According to a learned potential, on slabs that it relaxed and DFT didn't, K$_2$Si$_2$O$_5$ (space group I4/mcm) has a mean surface energy of the equilibrium shape, from slabs that a learned potential relaxed and DFT didn't of 0.32 J/m², a share of the equilibrium shape on its main form of face, from slabs that a learned potential relaxed and DFT didn't of 84 %, a flatness of the equilibrium shape, from slabs that a learned potential relaxed and DFT didn't of 1, an elongation of the equilibrium shape, from slabs that a learned potential relaxed and DFT didn't of 4.03 and a sphericity of the equilibrium shape, from slabs that a learned potential relaxed and DFT didn't of 0.71.
At the a learned potential, on slabs that it relaxed and DFT didn't level, Cs$_8$LaIr$_7$O$_{24}$ (space group R-3m) shows a mean surface energy of the equilibrium shape, from slabs that a learned potential relaxed and DFT didn't of 0.53 J/m², a share of the equilibrium shape on its main form of face, from slabs that a learned potential relaxed and DFT didn't of 58 %, a flatness of the equilibrium shape, from slabs that a learned potential relaxed and DFT didn't of 1, an elongation of the equilibrium shape, from slabs that a learned potential relaxed and DFT didn't of 2.06 and a sphericity of the equilibrium shape, from slabs that a learned potential relaxed and DFT didn't of 0.87.